DFT results

MnPt5Fe2 (I4/mmm) / HSEsol (remark: not the ground state) / unit-cell volume (16 atoms): 231.0 Å³
GaInP2 (P3m1) / GGA-PBEsol / unit-cell volume: 90.61 Å³ / number of formula units Z: 1
sodium neodymium cobalt phosphide Na₃Nd₃CoP₄ (P6₃mc) / GGA-PBE / unit-cell volume: 497.6 Å³ / number of atoms in the cell: 22
SrGe₂Br₆ (C2/m) / r2SCAN+rVV10 / unit-cell volume (18 atoms): 571.6 Å³
Mg-In compound Mg₅In (Cmcm) / optB86b-vdW / unit-cell volume (24 atoms): 548.2 Å³
tantalum hafnium silicide TaHfSi₂ (P2₁/m) / r²SCAN / unit-cell volume (8 atoms): 127.6 Å³ / volume per atom: 15.95 Å³
Mg-La-Zn-In compound MgLaZn₂In (F222) / GGA-PBEsol / unit-cell volume: 1315 Å³ / number of atoms in the cell: 60
Ti3WZn2 (P4/mmm) / GGA-PBEsol / unit-cell volume: 91.56 Å³ / number of formula units Z: 1
Na2Mn3PuS6 (C2/m) / r²SCAN / unit-cell volume: 465.8 Å³ / number of atoms in the cell: 24 / volume per atom: 19.41 Å³
NbTe4 (P4/mcc) / SCAN / unit-cell volume (10 atoms): 297.5 Å³
CdCa₂SO₆ (R-3) / CHGNet 0.3.0+D3(BJ) (machine-learned potential) / unit-cell volume (hexagonal axes, 30 atoms): 346.4 Å³ / volume per atom: 11.55 Å³
molybdenum oxide MoO₃ (P6₃22) / r²SCAN / unit-cell volume (Z = 6): 352.8 Å³
potassium lithium vanadium oxide KLiV₂O₆ (I-4) / r²SCAN / unit-cell volume: 625.6 Å³ / number of formula units Z: 4
ZrTi₂SeTe₅ (P3m1) / r2SCAN+D3(BJ) / unit-cell volume: 245.8 Å³ / number of atoms in the cell: 9 / volume per atom: 27.31 Å³
Cs6Lu8O12(O2)3 (P-1) / r2SCAN0 / unit-cell volume: 1162 Å³ / number of formula units Z: 2
strontium magnesium hydride SrMgH₄ (Cmc2₁) / SevenNet-l3i5 (machine-learned potential) / unit-cell volume: 301.9 Å³ / number of formula units Z: 4